Computed values

r2SCAN+rVV10 with HSE06 band edges gives a Ni substitutional on Cu in stannite CdCu2SiTe4 a ZPL of the conduction-band-to-defect transition (initial charge state +1) of 0.93 eV, a Franck–Condon shift for electron capture at charge +1 of 0.07 eV, an emission maximum assuming radiative electron capture by a center of charge +1 of 0.85 eV and a photoluminescence linewidth at 300 K for recombination of a conduction-band electron with the defect in charge state +1 of 0.15 eV.

r2SCAN with HSE06 band edges predicts that an O-site vacancy in beta-calcium tetraborate (Wyckoff position 2a (0, 0.78, 0.6)) has a zero-phonon energy for hole capture at a centre of charge +1 of 4.34 eV, a lattice reorganization energy λ (h⁺ capture, initial q = +1) of 2.41 eV, a mean phonon energy ħω for hole capture at q = +1 of 101 meV, a lower bound on the Huang–Rhys factor S for hole capture in charge state +1 of 23.8, a classical energy barrier for hole capture by multiphonon emission at charge +1 of 0.39 eV and an emission maximum assuming radiative hole capture by a center of charge +1 of 1.93 eV.

r2SCAN with HSE06 band edges gives a F substitutional on O in NdBa2SbO6 (R-3) a zero-phonon energy for hole capture at a centre of charge -1 of 3.74 eV, a lattice reorganization energy λ (h⁺ capture, initial q = -1) of 1.48 eV, a mean phonon energy ħω for hole capture at q = -1 of 53 meV, a lower bound on the Huang–Rhys factor S for hole capture in charge state -1 of 27.9 and an emission maximum assuming radiative hole capture by a center of charge -1 of 2.26 eV.

HSE predicts that a Nb substitutional on Ti in ilmenite-type zinc metatitanate (R-3) has a zero-phonon energy for hole capture at a centre of charge 0 of 4.05 eV, a lattice reorganization energy λ (h⁺ capture, initial q = 0) of 1.16 eV, a mean phonon energy ħω for hole capture at q = 0 of 66 meV, a lower bound on the Huang–Rhys factor S for hole capture in charge state 0 of 17.5, a classical energy barrier for hole capture by multiphonon emission at charge 0 of 1.81 eV and an emission maximum assuming radiative hole capture by a center of charge 0 of 2.89 eV.

r2SCAN+rVV10 with HSE06 band edges predicts that a Mg substitutional on Pr in PrNaTe2 (Fd-3m) (remark: further charges may be stable) has a ZPL of the conduction-band-to-defect transition (initial charge state 0) of 1.41 eV, a Franck–Condon shift for electron capture at charge 0 of 0.55 eV, a ⟨ħω⟩ (e⁻ capture, initial q = 0) of 14 meV, a lower bound on the Huang–Rhys factor S for electron capture in charge state 0 of 37.7, a classical NMP barrier (e⁻ capture, initial charge state 0) of 0.34 eV and an emission maximum assuming radiative electron capture by a center of charge 0 of 0.86 eV.

r2SCAN with HSE06 band edges gives an Y substitutional on Si in 3C-silicon carbide (remark: further charges may be stable) a zero-phonon energy for hole capture at a centre of charge -1 of 1.14 eV, a lattice reorganization energy λ (h⁺ capture, initial q = -1) of 0.37 eV, a mean phonon energy ħω for hole capture at q = -1 of 39 meV, a lower bound on the Huang–Rhys factor S for hole capture in charge state -1 of 9.4, a classical energy barrier for hole capture by multiphonon emission at charge -1 of 0.41 eV and an emission maximum assuming radiative hole capture by a center of charge -1 of 0.77 eV.

r2SCAN with HSE06 band edges gives a F self-interstitial in yttrium trifluoride (YF3) (P6_3/m) a ZPL of the conduction-band-to-defect transition (initial charge state 0) of 6.21 eV, a Franck–Condon shift for electron capture at charge 0 of 2.40 eV, a ⟨ħω⟩ (e⁻ capture, initial q = 0) of 39 meV, a lower bound on the Huang–Rhys factor S for electron capture in charge state 0 of 62.1, a classical NMP barrier (e⁻ capture, initial charge state 0) of 1.52 eV and an emission maximum assuming radiative electron capture by a center of charge 0 of 3.81 eV.

r2SCAN with HSE06 band edges predicts that O on P's site in Ba3(BO3)P (P63/mmc) has a zero-phonon energy for hole capture at a centre of charge 0 of 1.34 eV, a lattice reorganization energy λ (h⁺ capture, initial q = 0) of 0.73 eV, a mean phonon energy ħω for hole capture at q = 0 of 29 meV, a lower bound on the Huang–Rhys factor S for hole capture in charge state 0 of 25.2 and an emission maximum assuming radiative hole capture by a center of charge 0 of 0.61 eV.

r2SCAN with HSE06 band edges gives an Y-site vacancy in Y4Si2O7S3 (I4_1/amd) (site multiplicity 16, Wyckoff letter h, frac. coords 0 0.01 0.34) (remark: further charges may be stable) a ZPL of the conduction-band-to-defect transition (initial charge state -2) of 2.39 eV, a Franck–Condon shift for electron capture at charge -2 of 0.81 eV, a ⟨ħω⟩ (e⁻ capture, initial q = -2) of 57 meV, a lower bound on the Huang–Rhys factor S for electron capture in charge state -2 of 14.3, a classical NMP barrier (e⁻ capture, initial charge state -2) of 0.76 eV and an emission maximum assuming radiative electron capture by a center of charge -2 of 1.58 eV.

r2SCAN+rVV10 with HSE06 band edges predicts that a Br self-interstitial in rubidium tetrabromoaurate (RbAuBr4) (P2_1/c) has a zero-phonon energy for hole capture at a centre of charge -1 of 1.76 eV, a lattice reorganization energy λ (h⁺ capture, initial q = -1) of 0.70 eV, a mean phonon energy ħω for hole capture at q = -1 of 8 meV, a lower bound on the Huang–Rhys factor S for hole capture in charge state -1 of 92.8, a classical energy barrier for hole capture by multiphonon emission at charge -1 of 0.41 eV and an emission maximum assuming radiative hole capture by a center of charge -1 of 1.07 eV.

r2SCAN+rVV10 with HSE06 band edges predicts that interstitial As in zinc-blende InP (F-43m) (remark: further charges may be stable) has a zero-phonon energy for hole capture at a centre of charge 0 of 0.88 eV and a lattice reorganization energy λ (h⁺ capture, initial q = 0) of 0.63 eV.

r2SCAN+rVV10 with HSE06 band edges predicts that Cd on the Cs site in CdCsAsSe3 (P2_1/c) has a zero-phonon energy for hole capture at a centre of charge 0 of 1.59 eV, a lattice reorganization energy λ (h⁺ capture, initial q = 0) of 0.62 eV, a mean phonon energy ħω for hole capture at q = 0 of 10 meV, a lower bound on the Huang–Rhys factor S for hole capture in charge state 0 of 59.0, a classical energy barrier for hole capture by multiphonon emission at charge 0 of 0.39 eV and an emission maximum assuming radiative hole capture by a center of charge 0 of 0.98 eV.